SrHgPaCl6 in P-31c | r2SCAN+rVV10 | magnetic moment at the Pa site 0.93 Bohr magnetons
ordered Sc3In0.5Al0.5 in P4/mmm | DFT-r2SCAN | magnetization M 0.46 μB/atom
dmitryivanovite (CaAl2O4), Ca 2p3/2 photoelectron line | DFT-HSE06 | core-level binding energy referenced to the VBM 343.14 eV
BiInTeO6 in P-31c | DFT-r2SCAN | ratio of bulk to shear moduli (K/G) 2.23 | speed of sound (longitudinal) 5.49 km s⁻¹ | transverse sound velocity 2.91 km s⁻¹ | v_m 3.25 km s⁻¹ | Debye temperature (Θ_D) 403 K | glass limit of κ_lat 1.1 W/m-K